{"formula": "tetragonal GeMg2Sr", "sg": "P4/nmm", "xc": "r2SCAN", "electric field gradient Vzz at Sr [×10²¹ V/m²]": 4.49, "asymmetry parameter of the electric field gradient at Sr": 0.00, "Sr quadrupolar coupling magnitude [MHz]": 33.1, "max. NQR freq. (Sr) [MHz]": 5.52, "electric field gradient Vzz at Ge [×10²¹ V/m²]": 7.12, "asymmetry parameter of the electric field gradient at Ge": 0.00}
{"formula": "triclinic BiCoO6Y", "sg": "P-1", "xc": "r2SCAN+U+rVV10", "largest site-resolved magnetic moment [μB]": 0.57, "net magnetization [T]": 0.00, "energy by which FM order is favored over the best competing order [meV per magnetic atom]": -6}
{"formula": "rhombohedral silver aluminum selenide (AgAlSe2)", "sg": "R-3m", "experiment": "AgAlSe2 (chalcopyrite, I-42d): refractive index 2.47", "xc": "r2SCAN shifted to the HSE06 gap", "real part of the refractive index at 589 nm with the electric field perpendicular to c": 2.80, "refractive index along the c axis at 589 nm": 3.06}
{"formula": "TaNb14In", "sg": "P4/mmm", "xc": "r2SCAN", "n(Ta 5d) per atom summed over filled states": 3.9, "occupied Ta 5d band center relative to the Fermi level [eV]": -1.78, "n(Nb 4d) per atom summed over filled states": 4.2, "occupied Nb 4d band center relative to the Fermi level [eV]": -1.75, "n(In 5s) per atom summed over filled states": 1.0, "occupied In 5s band center relative to the Fermi level [eV]": -6.71}
{"formula": "orthorhombic Ge4SiSn3", "sg": "Amm2", "xc": "vdW-DF-cx", "N(E) within ~0.2 eV of EF [states/eV per atom]": 0.088}
{"formula": "monoclinic lithium terbium tetraphosphate (LiTbP4O12)", "sg": "C2/c", "xc": "r2SCAN", "B/G": 1.59, "longitudinal wave speed cL [km/s]": 5.58, "transverse speed of sound [km/s]": 3.26, "average speed of sound [km/s]": 3.62, "Debye temperature (ΘD) [K]": 467, "theoretical minimum κL [W m⁻¹ K⁻¹]": 1.3}
{"formula": "monoclinic Cu3FK2O12P3Zn", "sg": "P21/m", "xc": "r2SCAN+U", "antiferromagnetic transition temperature [K]": 7.5, "TMF [K]": 33, "Curie–Weiss temperature [K]": -30, "total magnon bandwidth W_mag [meV]": 18, "highest magnon speed [km/s]": 5.3}
{"formula": "B1 magnesium sulfide", "case": "(100) facet", "xc": "r2SCAN+rVV10", "surface IP [eV]": 5.7}
{"formula": "tetragonal InIrRhTa", "sg": "I-4m2", "case": "at the lattice parameters of ZrIrRhIn", "xc": "rSCAN", "N(E) within ~0.2 eV of EF [states/eV per atom]": 0.754, "mean Fermi velocity ⟨vF⟩ [10⁵ m/s]": 2.432}
{"formula": "monoclinic CaHP", "sg": "P21/m", "xc": "r2SCAN", "me* [m_e]": 0.42}
{"formula": "monoclinic CoScSi2Ti", "sg": "C2/m", "case": "+1% (100) biaxial strain", "xc": "PBEsol", "V/N [Å³ per atom]": 15}
{"formula": "hexagonal Gd2Tl", "sg": "P63/mmc", "case": "(10-12) facet", "xc": "r2SCAN", "WF [eV]": 3.3}
{"formula": "monoclinic BaS4SrTi", "sg": "P21/m", "xc": "r2SCAN", "V/N [Å³ per atom]": 27}
{"formula": "monoclinic F3InSn", "sg": "Cm", "xc": "r2SCAN", "index of refraction (polarization at polar angle 20° from z, azimuth 0° from x)": 2.007, "refractive index nb (E ∥ b)": 2.101, "index of refraction (polarization at polar angle 70° from z, azimuth 180° from x)": 2.118}
{"formula": "hexagonal BNaPd3", "sg": "P6/mmm", "xc": "LDA", "remark": "doubtful: it includes the strain energy of another functional's geometry", "formation enthalpy [eV/atom]": -0.3}
{"formula": "Pt(111) [Fm-3m] on an AlAsO4(0001) [P3121] substrate", "xc": "r2SCAN+rVV10 with HSE06 band edges", "remark": "this method failed a lab check: a barrier's change between two metals on one substrate", "n-SBH [eV]": 1.92, "p-SBH [eV]": 4.31}
{"formula": "orthorhombic aluminum oxychloride (AlOCl)", "sg": "Pmmn", "xc": "vdW-DF2", "calculated E_gap [eV]": 5.2}
{"formula": "monoclinic CuNbO8P2", "sg": "P21/m", "case": "calculated at 300 K", "xc": "r2SCAN", "κL [W m⁻¹ K⁻¹]": 3.5, "κ_lat without phonon-isotope scattering [W m⁻¹ K⁻¹]": 3.5, "lattice thermal conductivity κL for 100 nm grains [W m⁻¹ K⁻¹]": 2.6, "thermal diffusivity α (lattice only) [mm²/s]": 1.6, "constant-volume volumetric heat capacity ρc_v [MJ/(m³ K)]": 2.20, "heat-capacity-weighted mean anharmonic linewidth relative to frequency (%)": 2.1}
{"formula": "monoclinic Au4Cu3", "sg": "C2/m", "xc": "r2SCAN", "NN Cu–Cu separation [angstrom]": 2.62, "Cu–Au nearest-neighbor distance [angstrom]": 2.64, "NN Au–Au separation [angstrom]": 2.67}
{"formula": "rhombohedral Hf2NPS", "sg": "R-3m", "xc": "r2SCAN+rVV10", "mass per unit volume [g/cc]": 8.24, "decomposition energy (negative if stable) [meV per atom]": 60, "E_coh [eV/atom]": 6.66, "Fermi-level density of states [per eV per atom]": 0.03}
{"formula": "rhombohedral lanthanum cobaltite", "experiment": "density 7280 kg/m³, or 7.28 g/cm³ (298 K, from lattice constants), a = 5.439, c = 13.162 Å (rhombohedral perovskite, powder, from nitrate gel, fired at 600 C, XRD)", "xc": "r2SCAN", "mass per unit volume [g/cc]": 7.414, "average nearest-neighbor distance [angstrom]": 2.023, "lattice parameter a [angstrom]": 5.423, "unit cell dimension c [angstrom]": 12.97, "average nearest-neighbor distance around Co (CN = 6) [angstrom]": 1.926}
{"formula": "cubic AsBa2LuO6", "sg": "Fm-3m", "xc": "r2SCAN", "ε(0)": 19}
{"formula": "monoclinic barium tungstate (BaWO4)", "sg": "C2/c", "case": "point defect Sb_{W}, substituted fraction x = 1/4", "xc": "HSE06", "remark": "doubtful: it includes the strain energy of another functional's geometry", "energy of substitution [eV]": 7.1}
{"formula": "Zr4MnBi2", "sg": "I4/mcm", "xc": "r2SCAN", "electric field gradient Vzz at Zr [×10²¹ V/m²]": 4.05, "asymmetry parameter of the electric field gradient at Zr": 0.33, "Zr quadrupolar coupling magnitude [MHz]": 17.2, "max. NQR freq. (Zr) [MHz]": 5.06, "electric field gradient Vzz at Mn [×10²¹ V/m²]": 0.98, "asymmetry parameter of the electric field gradient at Mn": 0.00}
{"formula": "MgTe2(100) [Pa-3] on Se(10-10) [P3121]", "xc": "r2SCAN+rVV10 with HSE06 band edges", "barrier height for holes going from MgTe2 to Se [eV]": -0.0931, "barrier height for electrons going from Se to MgTe2 [eV]": 0.0743}
{"formula": "YPS", "sg": "Pnma", "case": "holes", "xc": "r2SCAN+SOC", "remark": "The undoped crystal's own electrons and holes change the coefficient by 10 μV/K or more up to 10¹⁹ per cm³ at 600 K and up to 10²⁰ at 900 K, and the second set's often at heavier doping and lower temperature too. Those values, of which some even have their sign reversed, hang on the gap, and on giving electrons and holes the same relaxation time. r2SCAN usually makes a gap too narrow. HSE06 gives these bands a gap of 0.89 eV", "Seebeck coefficient at 900 K and a carrier concentration of 1e+18 cm⁻³ [μV K⁻¹]": -246, "Seebeck coefficient at 900 K and a carrier concentration of 1e+19 cm⁻³ [μV K⁻¹]": -126, "Seebeck coefficient at 900 K and a carrier concentration of 1e+20 cm⁻³ [μV K⁻¹]": 310, "Seebeck coefficient at 900 K and a carrier concentration of 1e+21 cm⁻³ [μV K⁻¹]": 166}
{"formula": "monoclinic FeKO8Se2", "sg": "C2/m", "xc": "r2SCAN+U", "total magnetic moment per atom [μB per atom]": 0.0}
{"formula": "C15 LaRh2", "sg": "Fd-3m", "xc": "r2SCAN", "formation enthalpy [eV/atom]": -0.7}
{"formula": "Au3ScO6", "sg": "P-1", "case": "F on O's site, site 2i at 0.24 0.69 0.15", "xc": "r2SCAN with HSE06 band edges", "remark": "further charges may be stable", "zero-phonon line for hole capture in charge state 0 [eV]": 1.36, "E_rel (h⁺ capture at q = 0) [eV]": 0.42, "avg. phonon energy (h⁺ capture at q = 0) [meV]": 52, "vertical emission energy for radiative hole capture by the 0 state [eV]": 0.94}
{"formula": "Cu2MgSiSe3S", "sg": "Pmn21", "case": "configurationally random alloy", "xc": "r2SCAN", "V/N [Å³ per atom]": 21}
{"formula": "Fr2TlF3", "sg": "Cmcm", "xc": "r2SCAN", "average phonon frequency of the Fr atoms [cm⁻¹]": 46, "average phonon frequency of the Tl atoms [cm⁻¹]": 62, "average phonon frequency of the F atoms [cm⁻¹]": 150}
{"formula": "monoclinic BiCdISe2", "sg": "C2/m", "xc": "HSE06+SOC", "thermopower of the undoped material at 900 K assuming DOS-proportional scattering [μV K⁻¹]": -725}